Simulation summary

When CdTi$_{3}$C (No. 221) is calculated with GGA-PBEsol, the Poisson's ratio (Hill) is 0.220, the longitudinal sound speed in the polycrystalline material is 7.074 km/s, the speed of sound (shear waves, polycrystal) is 4.239 km/s and the Debye characteristic temperature from elastic data is 569.5 K.

When CuNCl (No. 12) is calculated with r²SCAN+D3, the heat of formation is -0.4 eV/atom.

We ran GGA-PBE on NaBO2 (Fd-3m) and found that its calculated density is 2.79 g/cc, its formation energy with respect to competing phases is 295 meV/atom and its atomization energy per atom is 5.36 eV/atom. In the lab, NaBO2 (hexagonal, R-3c) shows a density of 2.46 g/cm³ (293 K).

When YOCl (No. 166) is calculated with r²SCAN (remark: or more), the heaviest principal electron mass is 50 m_0.